Simulation summary

Calculations on FeV2B2 (No. 127) with r2SCAN yield a logarithmic volume derivative of the magnetic moment of 1.73 and a bulk modulus −V(∂P/∂V) of 261 GPa.

With r2SCAN, we obtain for Ta4Fe4Si7 (I4/mmm) a logarithmic volume derivative of the magnetic moment of 2.87 and a bulk modulus −V(∂P/∂V) of 206 GPa.

With r2SCAN, we obtain for Ti3Ge (Cmcm) a logarithmic volume derivative of the magnetic moment of 11.8 and a bulk modulus −V(∂P/∂V) of 125 GPa.

With r²SCAN+U, we obtain for NbNiSr2O6 (No. 87) a logarithmic volume derivative of the magnetic moment of 1.99 and a bulk modulus −V(∂P/∂V) of 158 GPa.

Calculations on ZnRh3Cr2 (No. 47) with r2SCAN yield a logarithmic volume derivative of the magnetic moment of 1.21 and a bulk modulus −V(∂P/∂V) of 189 GPa.

With r2SCAN, we obtain for AgMgLa4 (No. 123) a logarithmic volume derivative of the magnetic moment of 1.34 and a bulk modulus −V(∂P/∂V) of 31.6 GPa.

Calculations on Sr2RuO4 (I41/acd) with r2SCAN yield a logarithmic volume derivative of the magnetic moment of 0.07 and a bulk modulus −V(∂P/∂V) of 145 GPa.

Calculations on Ni4MgNdH7 (No. 216) with r2SCAN (remark: 4f moments left out) yield a logarithmic volume derivative of the magnetic moment of 2.46 and a bulk modulus −V(∂P/∂V) of 116 GPa.

Calculations on gamma′-Ni3Al (Pm-3m) with r2SCAN yield a logarithmic volume derivative of the magnetic moment of 1.03 and a bulk modulus −V(∂P/∂V) of 202 GPa. When it is measured, the bulk modulus is 173.9 GPa (L1_2).

Calculations on CuMnSrAs2 (No. 119) with r2SCAN yield a logarithmic volume derivative of the magnetic moment of 0.28 and a bulk modulus −V(∂P/∂V) of 58.3 GPa.

With r2SCAN, we obtain for AuZr2Sc (No. 99) a logarithmic volume derivative of the magnetic moment of 0.53 and a bulk modulus −V(∂P/∂V) of 96.1 GPa.

With r2SCAN, we obtain for Zn2Ti2Sc (No. 12) a logarithmic volume derivative of the magnetic moment of 1.46 and a bulk modulus −V(∂P/∂V) of 98.5 GPa.

With r2SCAN, we obtain for Fe6IrGe (P4/mmm) a logarithmic volume derivative of the magnetic moment of 0.65 and a bulk modulus −V(∂P/∂V) of 166 GPa.

Calculations on MoAg6F12 (No. 148) with r2SCAN yield a logarithmic volume derivative of the magnetic moment of -2.68 and a bulk modulus −V(∂P/∂V) of 40.6 GPa.

Calculations on Co6Nb3Si2 (No. 229) with r2SCAN yield a logarithmic volume derivative of the magnetic moment of 6.96 and a bulk modulus −V(∂P/∂V) of 211 GPa.

Calculations on Ca5Ba4 (No. 139) with r2SCAN yield a logarithmic volume derivative of the magnetic moment of -1.06 and a bulk modulus −V(∂P/∂V) of 11.7 GPa.

With r2SCAN, we obtain for PtPd4FeP (No. 123) a logarithmic volume derivative of the magnetic moment of 0.16 and a bulk modulus −V(∂P/∂V) of 194 GPa.

Calculations on Fe2TeSe3 (Pm) with r2SCAN yield a logarithmic volume derivative of the magnetic moment of 0.52 and a bulk modulus −V(∂P/∂V) of 54.9 GPa.

Calculations on cubic VPbO3 with r²SCAN+U yield a logarithmic volume derivative of the magnetic moment of 0.93 and a bulk modulus −V(∂P/∂V) of 198 GPa.

With r2SCAN, we obtain for Co2Y2SiC (No. 71) a logarithmic volume derivative of the magnetic moment of 3.16 and a bulk modulus −V(∂P/∂V) of 121 GPa.

Calculations on MoNbSe4 (No. 187) with r²SCAN+rVV10 yield a logarithmic volume derivative of the magnetic moment of 0.90 and a bulk modulus −V(∂P/∂V) of 38.0 GPa.

With r2SCAN, we obtain for MnFe2Si (No. 123) a logarithmic volume derivative of the magnetic moment of 0.66 and a bulk modulus −V(∂P/∂V) of 191 GPa.

Calculations on Zn3VHf4 (No. 123) with r2SCAN yield a logarithmic volume derivative of the magnetic moment of 0.97 and a bulk modulus −V(∂P/∂V) of 124 GPa.

With r2SCAN, we obtain for Fe4NbTi (No. 164) a logarithmic volume derivative of the magnetic moment of 1.27 and a bulk modulus −V(∂P/∂V) of 153 GPa.

With r2SCAN, we obtain for NiV5 (No. 65) a logarithmic volume derivative of the magnetic moment of 4.80 and a bulk modulus −V(∂P/∂V) of 190 GPa.

Calculations on Sn4InV (No. 124) with r2SCAN yield a logarithmic volume derivative of the magnetic moment of 2.33 and a bulk modulus −V(∂P/∂V) of 50.7 GPa.

Calculations on PtPd6Cr (No. 123) with r2SCAN yield a logarithmic volume derivative of the magnetic moment of 0.75 and a bulk modulus −V(∂P/∂V) of 186 GPa.

Calculations on CuCo8Hf3 (No. 160) with r2SCAN yield a logarithmic volume derivative of the magnetic moment of 1.33 and a bulk modulus −V(∂P/∂V) of 177 GPa.

Calculations on AuPtLa4 (No. 11) with r2SCAN yield a logarithmic volume derivative of the magnetic moment of 5.23 and a bulk modulus −V(∂P/∂V) of 36.7 GPa.

Calculations on Ga2AgS4 (No. 111) with r2SCAN yield a logarithmic volume derivative of the magnetic moment of 6.45 and a bulk modulus −V(∂P/∂V) of 45.4 GPa.

With r2SCAN, we obtain for Zn12CuTi3 (No. 123) a logarithmic volume derivative of the magnetic moment of 11.5 and a bulk modulus −V(∂P/∂V) of 112 GPa.

Calculations on NiY3 (No. 62) with r2SCAN yield a logarithmic volume derivative of the magnetic moment of 1.21 and a bulk modulus −V(∂P/∂V) of 51.3 GPa.